DFT results

Calculations on RbAu(IO3)4 (space group No. 5) with r2SCAN meta-GGA yield a largest shear thickness coupling k2 of 11.8 %, a largest clamped film e31f of 0.33 C/m² and a largest harvesting figure of 1.8 GPa. With r2SCAN meta-GGA, we obtain for CuMg2GaSe4 (space group No. 121) a largest shear thickness coupling k2 of 1.2 %, a largest clamped film e31f of 0.17 C/m² and a largest harvesting figure of 0.4 GPa. Calculations on BaAl2Te4 (space group No. 97) with r²SCAN+rVV10 and r²SCAN yield a largest shear thickness coupling k2 of 0.1 %, a largest clamped film e31f of 0.09 C/m² and a largest harvesting figure of 0.1 GPa. Calculations on Ca3GeS4 (space group No. 25) with r2SCAN meta-GGA yield a largest shear thickness coupling k2 of 6.7 %, a largest clamped film e31f of 1.30 C/m² and a largest harvesting figure of 3.9 GPa.